First-principles data

AgPdP2O7 in C2
functional: r²SCAN
electron DOS effective mass: 8.5 m_e
effective density of states for electrons at T = 300 K: 6.3e+20 cm⁻³
energy of the next same-spin conduction band above the lowest conduction band: 1.00 eV
effective mass of a hole (m*<sub>h</sub>): 2.2 m_e
effective hole mass for density of states calculations: 5.3 m_e
valence band effective density of states N<sub>v</sub> at 300 K: 3e+20 cm⁻³

NaTlHgF<sub>6</sub> in P4<sub>2</sub>nm, no. 102
functional: r²SCAN
electron DOS effective mass: 0.50 m_e
effective density of states for electrons at T = 300 K: 9e+18 cm⁻³
energy offset of the second conduction band from the first: 1.14 eV
effective mass of a hole (m*<sub>h</sub>): 2.9 m_e
effective hole mass for density of states calculations: 13 m_e
valence band effective density of states N<sub>v</sub> at 300 K: 1.2e+21 cm⁻³

Nd<sub>2</sub>(CN<sub>2</sub>)<sub>3</sub> in C2/m, no. 12
functional: r²SCAN
electron DOS effective mass: 2.1 m_e
effective density of states for electrons at T = 300 K: 7.8e+19 cm⁻³
energy offset of the second conduction band from the first: 1.09 eV
effective mass of a hole (m*<sub>h</sub>): 2.1 m_e
effective hole mass for density of states calculations: 4.1 m_e
valence band effective density of states N<sub>v</sub> at 300 K: 2.1e+20 cm⁻³

(NH4)2NaCrF6 in Fm-3m
functional: r2SCAN+U
electron DOS effective mass: 4.2 m_e
effective density of states for electrons at T = 300 K: 2.1e+20 cm⁻³
energy of the next same-spin conduction band above the lowest conduction band: 0.17 eV
energy separation to the opposite-spin conduction band minimum: 0.81 eV
effective mass of a hole (m*<sub>h</sub>): 24 m_e
effective hole mass for density of states calculations: 26 m_e

(NH<sub>4</sub>)<sub>4</sub>(CO<sub>3</sub>)(HCO<sub>3</sub>)<sub>2</sub>·H<sub>2</sub>O in Fmm2, no. 42
functional: r2SCAN+rVV10
electron DOS effective mass: 0.64 m_e
effective density of states for electrons at T = 300 K: 1.3e+19 cm⁻³
energy offset of the second conduction band from the first: 1.08 eV
effective mass of a hole (m*<sub>h</sub>): 11 m_e
effective hole mass for density of states calculations: 14 m_e
valence band effective density of states N<sub>v</sub> at 300 K: 1.3e+21 cm⁻³

LiMgMoCl<sub>6</sub> in P-31c, no. 163
functional: r2SCAN+U
electron DOS effective mass: 8.6 m_e
effective density of states for electrons at T = 300 K: 6.4e+20 cm⁻³
energy of the next same-spin conduction band above the lowest conduction band: 0.00 eV
effective mass of a hole (m*<sub>h</sub>): 2.9 m_e
effective hole mass for density of states calculations: 3.6 m_e
valence band effective density of states N<sub>v</sub> at 300 K: 1.7e+20 cm⁻³

CsBaNbSe<sub>4</sub> in P2<sub>1</sub>/m, no. 11
functional: r2SCAN+rVV10
electron DOS effective mass: 2.7 m_e
effective density of states for electrons at T = 300 K: 1.1e+20 cm⁻³
energy offset of the second conduction band from the first: 0.06 eV
effective mass of a hole (m*<sub>h</sub>): 1.3 m_e
effective hole mass for density of states calculations: 2.4 m_e
valence band effective density of states N<sub>v</sub> at 300 K: 9.2e+19 cm⁻³

Rb2BaZn2S4 in C2/m
functional: r2SCAN+rVV10
electron DOS effective mass: 0.32 m_e
effective density of states for electrons at T = 300 K: 4.6e+18 cm⁻³
energy offset of the second conduction band from the first: 0.59 eV
effective mass of a hole (m*<sub>h</sub>): 1.3 m_e
effective hole mass for density of states calculations: 3.0 m_e
valence band effective density of states N<sub>v</sub> at 300 K: 1.3e+20 cm⁻³

Pr<sub>3</sub>Au<sub>3</sub>Bi<sub>4</sub> in I-43d, no. 220
functional: r2SCAN+rVV10
electron DOS effective mass: 0.63 m_e
effective density of states for electrons at T = 300 K: 1.3e+19 cm⁻³
energy offset of the second conduction band from the first: 0.00 eV
effective mass of a hole (m*<sub>h</sub>): 1.1 m_e
effective hole mass for density of states calculations: 6.3 m_e
valence band effective density of states N<sub>v</sub> at 300 K: 3.9e+20 cm⁻³

Rb<sub>2</sub>Al<sub>2</sub>P<sub>2</sub>O in C2/m, no. 12
functional: r²SCAN
electron DOS effective mass: 0.62 m_e
effective density of states for electrons at T = 300 K: 1.2e+19 cm⁻³
energy offset of the second conduction band from the first: 0.66 eV
effective mass of a hole (m*<sub>h</sub>): 0.81 m_e
effective hole mass for density of states calculations: 5.1 m_e
valence band effective density of states N<sub>v</sub> at 300 K: 2.9e+20 cm⁻³

Tl2TiI2Br4 in I4/mmm
functional: r2SCAN+rVV10
electron DOS effective mass: 4.2 m_e
effective density of states for electrons at T = 300 K: 2.1e+20 cm⁻³
energy offset of the second conduction band from the first: 0.00 eV
effective mass of a hole (m*<sub>h</sub>): 0.77 m_e
effective hole mass for density of states calculations: 1.2 m_e
valence band effective density of states N<sub>v</sub> at 300 K: 3.3e+19 cm⁻³

C<sub>20</sub>H<sub>14</sub>N<sub>2</sub> in P-1, no. 2
functional: r2SCAN+rVV10
electron DOS effective mass: 10 m_e
effective density of states for electrons at T = 300 K: 8.2e+20 cm⁻³
energy offset of the second conduction band from the first: 0.30 eV
effective mass of a hole (m*<sub>h</sub>): 10 m_e
effective hole mass for density of states calculations: 12 m_e
valence band effective density of states N<sub>v</sub> at 300 K: 1e+21 cm⁻³

C<sub>10</sub>H<sub>16</sub>O<sub>4</sub> in P-1, no. 2
functional: r2SCAN+rVV10
electron DOS effective mass: 3.1 m_e
effective density of states for electrons at T = 300 K: 1.4e+20 cm⁻³
energy offset of the second conduction band from the first: 0.17 eV
effective mass of a hole (m*<sub>h</sub>): 6.7 m_e
effective hole mass for density of states calculations: 8.6 m_e
valence band effective density of states N<sub>v</sub> at 300 K: 6.4e+20 cm⁻³

MgNi(OH)<sub>2</sub>Cl<sub>2</sub> in P3m1, no. 156
functional: r2SCAN+U+rVV10
electron DOS effective mass: 5.2 m_e
effective density of states for electrons at T = 300 K: 3e+20 cm⁻³
energy of the next same-spin conduction band above the lowest conduction band: 0.40 eV
energy separation to the opposite-spin conduction band minimum: 1.27 eV
effective mass of a hole (m*<sub>h</sub>): 2.5 m_e
effective hole mass for density of states calculations: 3.3 m_e

Sr<sub>2</sub>SiO<sub>4</sub> in P2<sub>1</sub>/m, no. 11
functional: r²SCAN
electron DOS effective mass: 0.45 m_e
effective density of states for electrons at T = 300 K: 7.6e+18 cm⁻³
energy offset of the second conduction band from the first: 1.22 eV
effective mass of a hole (m*<sub>h</sub>): 3.0 m_e
effective hole mass for density of states calculations: 3.6 m_e
valence band effective density of states N<sub>v</sub> at 300 K: 1.7e+20 cm⁻³

LaAgSe2 in P212121
functional: r2SCAN+rVV10
electron DOS effective mass: 2.8 m_e
effective density of states for electrons at T = 300 K: 1.2e+20 cm⁻³
energy offset of the second conduction band from the first: 0.00 eV
effective mass of a hole (m*<sub>h</sub>): 0.78 m_e
effective hole mass for density of states calculations: 0.77 m_e
valence band effective density of states N<sub>v</sub> at 300 K: 1.7e+19 cm⁻³

SbPS<sub>4</sub> in C222<sub>1</sub>, no. 20
functional: r2SCAN+rVV10
electron DOS effective mass: 1.0 m_e
effective density of states for electrons at T = 300 K: 2.6e+19 cm⁻³
energy offset of the second conduction band from the first: 0.00 eV
effective mass of a hole (m*<sub>h</sub>): 1.2 m_e
effective hole mass for density of states calculations: 1.8 m_e
valence band effective density of states N<sub>v</sub> at 300 K: 6.2e+19 cm⁻³

ZnGe2F6 in C2/c
functional: r2SCAN+rVV10
electron DOS effective mass: 4.4 m_e
effective density of states for electrons at T = 300 K: 2.3e+20 cm⁻³
energy offset of the second conduction band from the first: 0.00 eV
effective mass of a hole (m*<sub>h</sub>): 1.8 m_e
effective hole mass for density of states calculations: 2.1 m_e
valence band effective density of states N<sub>v</sub> at 300 K: 7.5e+19 cm⁻³

K<sub>3</sub>Pm<sub>2</sub>TbTe<sub>6</sub> in C2/m, no. 12
functional: r2SCAN+rVV10
electron DOS effective mass: 1.3 m_e
effective density of states for electrons at T = 300 K: 3.8e+19 cm⁻³
energy offset of the second conduction band from the first: 0.23 eV
effective mass of a hole (m*<sub>h</sub>): 0.53 m_e
effective hole mass for density of states calculations: 1.0 m_e
valence band effective density of states N<sub>v</sub> at 300 K: 2.5e+19 cm⁻³

Ba<sub>2</sub>MnSi<sub>2</sub>O<sub>7</sub> in P4<sub>2</sub>/mnm, no. 136
functional: r2SCAN+U
electron DOS effective mass: 0.50 m_e
effective density of states for electrons at T = 300 K: 8.8e+18 cm⁻³
energy of the next same-spin conduction band above the lowest conduction band: 0.62 eV
effective hole mass for density of states calculations: 29 m_e
valence band effective density of states N<sub>v</sub> at 300 K: 3.9e+21 cm⁻³
valence-band separation E<sub>v1</sub> − E<sub>v2</sub> within the VBM spin channel: 0.00 eV

BaSeCl in Immm, no. 71
functional: r2SCAN+rVV10
electron DOS effective mass: 2.7 m_e
effective density of states for electrons at T = 300 K: 1.1e+20 cm⁻³
energy offset of the second conduction band from the first: 1.24 eV
effective mass of a hole (m*<sub>h</sub>): 1.7 m_e
effective hole mass for density of states calculations: 3.2 m_e
valence band effective density of states N<sub>v</sub> at 300 K: 1.5e+20 cm⁻³

InU<sub>3</sub>O<sub>10</sub> in P-1, no. 2
functional: r2SCAN+U
electron DOS effective mass: 34 m_e
effective density of states for electrons at T = 300 K: 5.1e+21 cm⁻³
energy of the next same-spin conduction band above the lowest conduction band: 0.00 eV
effective hole mass for density of states calculations: 26 m_e
valence band effective density of states N<sub>v</sub> at 300 K: 3.3e+21 cm⁻³
valence-band separation E<sub>v1</sub> − E<sub>v2</sub> within the VBM spin channel: 1.18 eV

CsLiCeBr<sub>6</sub> in P-31c, no. 163
functional: r2SCAN+rVV10
electron DOS effective mass: 36 m_e
effective density of states for electrons at T = 300 K: 5.3e+21 cm⁻³
energy offset of the second conduction band from the first: 0.00 eV
effective mass of a hole (m*<sub>h</sub>): 10 m_e
effective hole mass for density of states calculations: 12 m_e
valence band effective density of states N<sub>v</sub> at 300 K: 1e+21 cm⁻³

beta-Mn<sub>2</sub>V<sub>2</sub>O<sub>7</sub>
functional: r2SCAN+U
electron DOS effective mass: 3.6 m_e
effective density of states for electrons at T = 300 K: 1.7e+20 cm⁻³
energy of the next same-spin conduction band above the lowest conduction band: 0.11 eV
energy separation to the opposite-spin conduction band minimum: 0.34 eV
effective mass of a hole (m*<sub>h</sub>): 1.8 m_e
effective hole mass for density of states calculations: 2.9 m_e

La2(HPO3)3·H2O in C2/c
functional: r²SCAN
electron DOS effective mass: 22 m_e
effective density of states for electrons at T = 300 K: 2.6e+21 cm⁻³
energy offset of the second conduction band from the first: 0.00 eV
effective mass of a hole (m*<sub>h</sub>): 27 m_e
effective hole mass for density of states calculations: 17 m_e
valence band effective density of states N<sub>v</sub> at 300 K: 1.8e+21 cm⁻³

C<sub>9</sub>H<sub>13</sub>NO<sub>10</sub> in P-1, no. 2
functional: r2SCAN+rVV10
electron DOS effective mass: 13 m_e
effective density of states for electrons at T = 300 K: 1.1e+21 cm⁻³
energy offset of the second conduction band from the first: 0.00 eV
effective hole mass for density of states calculations: 20 m_e
valence band effective density of states N<sub>v</sub> at 300 K: 2.2e+21 cm⁻³
energy separation between the two highest valence bands: 0.00 eV

La3TaO7 in Cmmm
functional: r²SCAN
electron DOS effective mass: 3.4 m_e
effective density of states for electrons at T = 300 K: 1.6e+20 cm⁻³
energy offset of the second conduction band from the first: 0.10 eV
effective mass of a hole (m*<sub>h</sub>): 1.9 m_e
effective hole mass for density of states calculations: 5.8 m_e
valence band effective density of states N<sub>v</sub> at 300 K: 3.5e+20 cm⁻³

La<sub>2</sub>GeAt<sub>2</sub> in R-3m, no. 166
functional: r2SCAN+rVV10
electron DOS effective mass: 2.3 m_e
effective density of states for electrons at T = 300 K: 8.7e+19 cm⁻³
energy offset of the second conduction band from the first: 1.57 eV
effective mass of a hole (m*<sub>h</sub>): 1.1 m_e
effective hole mass for density of states calculations: 4.8 m_e
valence band effective density of states N<sub>v</sub> at 300 K: 2.6e+20 cm⁻³

RbC<sub>2</sub>N<sub>7</sub>O<sub>6</sub> in P-1, no. 2
functional: r²SCAN
electron DOS effective mass: 10 m_e
effective density of states for electrons at T = 300 K: 8.2e+20 cm⁻³
energy offset of the second conduction band from the first: 0.02 eV
effective mass of a hole (m*<sub>h</sub>): 15 m_e
effective hole mass for density of states calculations: 13 m_e
valence band effective density of states N<sub>v</sub> at 300 K: 1.2e+21 cm⁻³

ScTiO<sub>3</sub> in R-3, no. 148
functional: r2SCAN+U
electron DOS effective mass: 8.5 m_e
effective density of states for electrons at T = 300 K: 6.2e+20 cm⁻³
energy of the next same-spin conduction band above the lowest conduction band: 0.02 eV
effective mass of a hole (m*<sub>h</sub>): 14 m_e
effective hole mass for density of states calculations: 19 m_e
valence band effective density of states N<sub>v</sub> at 300 K: 2e+21 cm⁻³

Pr<sub>2</sub>ThS<sub>5</sub> in Pnma, no. 62
functional: r²SCAN
electron DOS effective mass: 0.68 m_e
effective density of states for electrons at T = 300 K: 1.4e+19 cm⁻³
energy offset of the second conduction band from the first: 0.41 eV
effective mass of a hole (m*<sub>h</sub>): 0.98 m_e
effective hole mass for density of states calculations: 1.3 m_e
valence band effective density of states N<sub>v</sub> at 300 K: 3.6e+19 cm⁻³

Tl<sub>2</sub>BeSnF<sub>6</sub> in P1, no. 1
functional: r²SCAN
electron DOS effective mass: 1.9 m_e
effective density of states for electrons at T = 300 K: 6.7e+19 cm⁻³
energy offset of the second conduction band from the first: 0.73 eV
effective mass of a hole (m*<sub>h</sub>): 2.1 m_e
effective hole mass for density of states calculations: 3.7 m_e
valence band effective density of states N<sub>v</sub> at 300 K: 1.8e+20 cm⁻³